Computed values

When W on Al's site in wurtzite AlN (P63mc) is calculated with HSE06 hybrid DFT (remark: further charges may be stable), the triple donor level (3+/2+) above E_v is 1.58 eV, the triple donor level (3+/2+) below E_c is 4.02 eV, the double donor level (2+/+) above E_v is 2.18 eV, the double donor level (2+/+) below E_c is 3.42 eV, the donor level (+/0) above E_v is 4.03 eV and the donor level (+/0) below E_c is 1.57 eV.
We ran r2SCAN with HSE06 band edges on F on O's site in K3(CO3)F (R-3c) and found that its donor level (+/0) above E_v is 2.82 eV, its donor level (+/0) below E_c is 3.06 eV, its acceptor level (0/−) above E_v is 3.61 eV and its acceptor level (0/−) below E_c is 2.26 eV.
We ran DD-RSH-CAM on a K-on-Na antisite in K₅Na₃Mo₄O₁₆ (P1) (Wyck. 1a, frac. coords. 0.34 0.67 0.68) and found that its double donor level (2+/+) above E_v is 1.83 eV, its double donor level (2+/+) below E_c is 6.62 eV, its donor level (+/0) above E_v is 2.72 eV and its donor level (+/0) below E_c is 5.74 eV.
We ran HSE06 hybrid DFT on an Al substitutional on Hf in Er₂HfS₅ (Pnma) (remark: 4f levels left out) and found that its transition level (+/−) above E_v is 0.84 eV and its transition level (+/−) below E_c is 1.24 eV.
When a Fe substitutional on Mg in MgZnSe₂ (R3m) is calculated with HSE06 hybrid DFT, the donor level (+/0) above E_v is 0.63 eV and the donor level (+/0) below E_c is 2.13 eV.
When interstitial Cl in Cs₂NaErCl₆ (Fm3̄m) is calculated with r2SCAN+rVV10 with HSE06 band edges (remark: 4f levels left out), the donor level (+/0) above E_v is 1.45 eV, the donor level (+/0) below E_c is 5.26 eV, the acceptor level (0/−) above E_v is 2.06 eV and the acceptor level (0/−) below E_c is 4.65 eV.
When interstitial O in antimony sulfate (Sb₂(SO₄)₃) (P2₁/c) is calculated with HSE06 hybrid DFT, the transition level (2+/0) above E_v is 1.44 eV, the transition level (2+/0) below E_c is 4.14 eV, the transition level (0/2−) above E_v is 1.63 eV and the transition level (0/2−) below E_c is 3.95 eV.
When a missing Al atom in chalcopyrite InAlAs₂ is calculated with r2SCAN+rVV10 with HSE06 band edges (remark: further charges may be stable), the transition level (+/2−) above E_v is 0.81 eV, the transition level (+/2−) below E_c is 0.82 eV, the triple acceptor level (2−/3−) above E_v is 1.17 eV and the triple acceptor level (2−/3−) below E_c is 0.47 eV.
We ran HSE06 hybrid DFT on Cu vacancy in CuMg2GaSe4 (I-42m) and found that its acceptor level (0/−) above E_v is 0.14 eV and its acceptor level (0/−) below E_c is 2.07 eV.
When interstitial Lu in lutetium pyrosilicate (Lu₂Si₂O₇) (C2/m) is calculated with HSE06 hybrid DFT (remark: further charges may be stable), the triple donor level (3+/2+) above E_v is 4.34 eV, the triple donor level (3+/2+) below E_c is 2.20 eV, the double donor level (2+/+) above E_v is 5.17 eV and the double donor level (2+/+) below E_c is 1.37 eV.
We ran DD-RSH-CAM on O vacancy in cubic Sc2O3 (Ia-3) and found that its double acceptor level (−/2−) above E_v is 6.70 eV and its double acceptor level (−/2−) below E_c is 0.59 eV.
We ran HSE06 hybrid DFT on a missing O atom in BaZn₂(AsO₄)₂ (P2₁/c) (at (0.44, 0.64, 0.62) on a 4e lattice site) (remark: further charges may be stable) and found that its transition level (2+/0) above E_v is 2.07 eV and its transition level (2+/0) below E_c is 3.12 eV.
When a defect pair of a missing O atom and a missing O atom in alpha-quartz silica (P3₂21) is calculated with PBE0 (remark: v_O–v_O(+2) may not be converged), the transition level (2+/0) above E_v is 3.22 eV.
We ran HSE06 hybrid DFT on a Si substitutional on Al in Ba₃Al₂F₁₂ (Pnnm) and found that its transition level (+/−) above E_v is 7.04 eV and its transition level (+/−) below E_c is 2.17 eV.
When a defect pair of a Mn substitutional on Ga and a S substitutional on N in wurtzite gallium nitride is calculated with r2SCAN meta-GGA, the double donor level (2+/+) above E_v is 0.24 eV and the donor level (+/0) above E_v is 1.02 eV.
When a missing O atom in AgC₃O₅N₅ (P2₁/c) (at (0.1, 0.66, 0.47) on a 4e lattice site) is calculated with HSE06 hybrid DFT, the donor level (+/0) above E_v is 0.40 eV and the donor level (+/0) below E_c is 2.29 eV.
When a defect pair of a Ge substitutional on Si and a Hf substitutional on Si in β-silicon nitride (P6₃/m) is calculated with HSE06 hybrid DFT, the transition level (0/2−) above E_v is 4.38 eV and the transition level (0/2−) below E_c is 1.39 eV.
We ran r2SCAN+rVV10 with HSE06 band edges on an Al substitutional on Mg in Sr₂MgAs₂ (Cmc2₁) and found that its donor level (+/0) above E_v is 1.82 eV and its donor level (+/0) below E_c is 0.03 eV.
When N on O's site in fergusonite LuNbO4 (C2/c) (site 8f at 0.25 0.03 0.79) is calculated with r2SCAN with HSE06 band edges, the triple donor level (3+/2+) above E_v is 1.16 eV and the triple donor level (3+/2+) below E_c is 4.07 eV.
We ran HSE06 hybrid DFT on a defect pair of a N substitutional on O and an Y substitutional on Ti in anatase (titanium dioxide) (remark: N_O–Y_Ti(+4) has rearranged away from the named sites; N_O–Y_Ti(+4) may not be converged; the host may rearrange around N_O–Y_Ti(+4)) and found that its transition level (4+/+) above E_v is 2.07 eV and its transition level (4+/+) below E_c is 1.58 eV.
When a defect pair of a C substitutional on B and a N-on-B antisite in hexagonal boron nitride is calculated with r2SCAN meta-GGA, the double donor level (2+/+) above E_v is 0.10 eV, the donor level (+/0) above E_v is 2.14 eV and the acceptor level (0/−) above E_v is 3.88 eV.
When a P substitutional on Si in Ba₃Si₂B₆O₁₆ (P1̄) is calculated with HSE06 hybrid DFT, the transition level (+/−) above E_v is 5.09 eV and the transition level (+/−) below E_c is 2.28 eV.
When a missing Cd atom in CdGaSbSe (R3m) is calculated with r2SCAN+rVV10 with HSE06 band edges (remark: further charges may be stable), the double acceptor level (−/2−) above E_v is 0.39 eV and the double acceptor level (−/2−) below E_c is 0.57 eV.
We ran r2SCAN+rVV10 with HSE06 band edges on a Br substitutional on Te in pyrite-type magnesium ditelluride and found that its donor level (+/0) above E_v is 0.17 eV, its donor level (+/0) below E_c is 1.65 eV, its acceptor level (0/−) above E_v is 0.94 eV and its acceptor level (0/−) below E_c is 0.88 eV.